DFT results

Task: estimate the r2SCAN result for Co3PtCu4 (space group P2/m).
Answer: cell volume (Z = 1) 95.78 Å³

Task: estimate the PBE result for Sn2SSe (space group R-3m).
Answer: cell volume (hexagonal axes) 316.8 Å³ and number of formula units Z 3